DFT results

* TiMn2Ga in Fm-3m: r2SCAN (remark: doubtful) unit-cell volume (16 atoms) 227.9 Å³, volume per atom 14.24 Å³